Formula	Symmetry	Case	Functional	Result
NiPdAs	P-62m	-	PBEsol+DMFT at 600 K with a fixed double counting	magnetic-ion character at the poorer band edge in DMFT, set to 0 if gapless or if a wide band determines the gap 0.0 %
Sc4CoC2O	P63/mmc	double counting: fixed, kelvin: 600	PBEsol+DMFT at 600 K with a fixed double counting	magnetic-ion character at the poorer band edge in DMFT, set to 0 if gapless or if a wide band determines the gap 0.0 %
VO	C2/m, monoclinic	double counting: fixed, kelvin: 600	PBEsol+DMFT at 600 K with a fixed double counting	magnetic-ion character at the poorer band edge in DMFT, set to 0 if gapless or if a wide band determines the gap 0.0 %
K3RhO3	P-1	double counting: following, kelvin: 1200	PBEsol+DMFT at 1200 K	magnetic-ion character at the poorer band edge in DMFT, set to 0 if gapless or if a wide band determines the gap 58 %
C15 ScFe2	-	double counting: fixed, kelvin: 600	PBEsol+DMFT at 600 K with a fixed double counting	magnetic-ion character at the poorer band edge in DMFT, set to 0 if gapless or if a wide band determines the gap 0.0 %
LiMn2O3	Immm, orthorhombic	double counting: following, kelvin: 600	PBEsol+DMFT at 600 K	magnetic-ion character at the poorer band edge in DMFT, set to 0 if gapless or if a wide band determines the gap 0.0 %; DMFT average long-lived local moment per Mn atom 4.3 μB
Cs2AgCrI6	Fm-3m	u: 4.2, double counting: following, kelvin: 600	PBEsol+DMFT at 600 K with U = 4.2 eV	magnetic-ion character at the poorer band edge in DMFT, set to 0 if gapless or if a wide band determines the gap 16 %
YCo3Ni2	P6/mmm, hexagonal	double counting: fixed, kelvin: 600	PBEsol+DMFT at 600 K with a fixed double counting	magnetic-ion character at the poorer band edge in DMFT, set to 0 if gapless or if a wide band determines the gap 0.0 %
BeMnCl4	Cmcm, orthorhombic	double counting: following, kelvin: 600	PBEsol+DMFT at 600 K	magnetic-ion character at the poorer band edge in DMFT, set to 0 if gapless or if a wide band determines the gap 0.0 %; DMFT average long-lived local moment per Mn atom 4.9 μB
Mn2SiO4	Imma	double counting: following, kelvin: 600	PBEsol+DMFT at 600 K	magnetic-ion character at the poorer band edge in DMFT, set to 0 if gapless or if a wide band determines the gap 0.0 %
Ba2FeSnO6	P4/mmm, tetragonal	double counting: fixed, kelvin: 600	PBEsol+DMFT at 600 K with a fixed double counting	magnetic-ion character at the poorer band edge in DMFT, set to 0 if gapless or if a wide band determines the gap 0.0 %
Ti3VSn2	P-6m2, hexagonal	double counting: fixed, kelvin: 600	PBEsol+DMFT at 600 K with a fixed double counting	magnetic-ion character at the poorer band edge in DMFT, set to 0 if gapless or if a wide band determines the gap 0.0 %